Computed values

hexagonal LaMnNi4 [P-6m2] / r2SCAN + spin-orbit coupling / spin-only magnetisation 0.65 T
tetragonal Ni12Ti3Zn [P4/mmm] / r2SCAN + spin-orbit coupling / spin-only magnetisation 0.07 T
tetragonal Co2MoSi [P4/mmm] / r2SCAN + spin-orbit coupling / spin-only magnetisation 0.28 T
FeCo5Ga4 [P4/mmm] / r2SCAN + spin-orbit coupling / spin-only magnetisation 0.50 T